Computed values

Compound	Symmetry	Theory	Result
In5N2PAs2	R3m	DFT (r2SCAN)	unit-cell volume (hexagonal axes) 670.3 Å³; number of atoms in the cell 30
matlockite-type barium fluoroiodide	-	rev-vdW-DF2	unit-cell volume (6 atoms) 171.1 Å³; volume per atom 28.51 Å³
Ag4Au3Ge	Immm, orthorhombic	DFT (r2SCAN)	volume of the unit cell 281.3 Å³; number of formula units Z 2
In4GaP3Sb2	R3m	PET-MAD-S 1.6 (machine-learned potential)	unit cell volume (hexagonal axes) 844.0 Å³; number of formula units Z 3
Li3Nd3Te2O12	Ia-3d, cubic	DFT (r2SCAN)	unit-cell volume (160 atoms) 1992 Å³
Sc2Ir5AlSi2	P4/mbm	DFT (r2SCAN)	conventional cell volume 301.4 Å³; number of formula units Z 2; volume per atom 15.07 Å³
titanium orthosilicate	P-3m1, trigonal	PET-OMAD-S (machine-learned potential)	unit cell volume (Z = 2) 242.5 Å³
In6AsSb5	Pmm2, orthorhombic	DFT-PBEsol	unit cell volume 402.1 Å³; number of formula units Z 1
ReMoO6	P4mm, tetragonal	DFT-PBE	unit cell volume (8 atoms) 110.6 Å³; volume per atom 13.82 Å³
Cr2CoGe	P4/mmm, tetragonal	optPBE-vdW	conventional cell volume (Z = 1) 47.53 Å³; volume per atom 11.88 Å³
Nb2Br3Cl5	P1, triclinic	PET-MAD-S 1.6+D3(BJ) (machine-learned potential)	unit-cell volume 262.9 Å³; number of formula units Z 1
Ta4GeSi7	Imm2, orthorhombic	DFT (r2SCAN)	cell volume V 353.4 Å³; number of formula units Z 2; volume per atom 14.72 Å³
TiNbRe2	Fm-3m, cubic	DFT (r2SCAN)	volume of the unit cell (Z = 4) 249.8 Å³; volume per atom 15.61 Å³
InGeTe3	P-31m, trigonal	vdW-DF-cx	unit cell volume (10 atoms) 314.5 Å³
K6Ti2OS6	P21/c, monoclinic	r2SCAN+rVV10	volume of the conventional unit cell (Z = 4) 1690 Å³; volume per atom 28.16 Å³
CrV2O4	I41/amd, tetragonal	DFT (r2SCAN)	unit cell volume 291.5 Å³; number of formula units Z 4